First-principles data

monoclinic Cd1 Mn1 S2 (Cm, no. 8) / DFT (PBEsol) / volume of the conventional unit cell (Z = 2) 178.6 Å³ / volume per atom 22.32 Å³
trigonal Ba1 O6 Pt1 W1 (P312, no. 149) / DFT (PBEsol) / conventional cell volume (9 atoms) 136.3 Å³
orthorhombic indium vanadate / r2SCAN+rVV10 / unit-cell volume (Z = 4) 320.2 Å³ / volume per atom 13.34 Å³
ScTi2Fe3 (P4/mmm) / DFT (PBEsol) / cell volume V 78.08 Å³ / number of formula units Z 1